* GaMnCaSrO5 (C2): r2SCAN+U and HSE06 peak electromechanical coupling k² of the shear thickness mode 3.9 %, largest thin-film piezoelectric coefficient e31,f 0.78 C/m2, energy harvesting figure of merit in the optimum orientation 4.4 GPa
* Ag2CdSiSe2S2 (C2): r2SCAN peak electromechanical coupling k² of the shear thickness mode 4.5 %, largest thin-film piezoelectric coefficient e31,f 0.34 C/m2, energy harvesting figure of merit in the optimum orientation 1.3 GPa
* Ca4DyO(BO3)3 (Cm): r2SCAN peak electromechanical coupling k² of the shear thickness mode 7.1 %, largest thin-film piezoelectric coefficient e31,f 0.75 C/m2, energy harvesting figure of merit in the optimum orientation 5.8 GPa
* KAg2PS4 (I-42m): r2SCAN peak electromechanical coupling k² of the shear thickness mode 0.5 %, largest thin-film piezoelectric coefficient e31,f 0.12 C/m2, energy harvesting figure of merit in the optimum orientation 0.18 GPa
* ScYO2S (P4mm): r2SCAN peak electromechanical coupling k² of the shear thickness mode 1.3 %, largest thin-film piezoelectric coefficient e31,f 0.20 C/m2, energy harvesting figure of merit in the optimum orientation 0.31 GPa